Calculated properties

- Pt$_2$Li$_5$Si (P$\bar{4}$m2, no. 115): r²SCAN ε″ (interband, 3 eV) 9.1, ε″ (interband, 5 eV) 3.6
- Rh$_2$Y$_3$Ge$_7$ (Cmmm, no. 65): r²SCAN ε″ (interband, 0.5 eV) 59, ε″ (interband, 0.75 eV) 42, ε″ (interband, 1 eV) 34, ε″ (interband, 1.25 eV) 25, ε″ (interband, 1.5 eV) 25, ε″ (interband, 2 eV) 23
- Al$_3$RuSc$_3$Ge$_2$ (P$\bar{6}$2m, no. 189): r²SCAN ε″ (interband, 0.5 eV) 15, ε″ (interband, 0.75 eV) 18, ε″ (interband, 1 eV) 24, ε″ (interband, 1.25 eV) 22, ε″ (interband, 1.5 eV) 18, ε″ (interband, 2 eV) 20
- Fe$_2$TaTi$_3$ (P4/mmm, no. 123): r²SCAN ε″ (interband, 3 eV) 23, ε″ (interband, 5 eV) 12
- In$_2$Pt$_2$Pd$_3$ (C2/m, no. 12): r²SCAN ε″ (interband, 3 eV) 9.7, ε″ (interband, 5 eV) 6.2
- Ru$_2$SrGeP (I4mm, no. 107): r²SCAN ε″ (interband, 0.5 eV) 17, ε″ (interband, 0.75 eV) 11, ε″ (interband, 1 eV) 11, ε″ (interband, 1.25 eV) 11, ε″ (interband, 1.5 eV) 16, ε″ (interband, 2 eV) 12
- PdNiCo (I4mm, no. 107): r²SCAN ε″ (interband, 3 eV) 12, ε″ (interband, 5 eV) 5.1
- IrYGe (P4/nmm, no. 129): r²SCAN ε″ (interband, 0.5 eV) 27, ε″ (interband, 0.75 eV) 34, ε″ (interband, 1 eV) 29, ε″ (interband, 1.25 eV) 25, ε″ (interband, 1.5 eV) 15, ε″ (interband, 2 eV) 18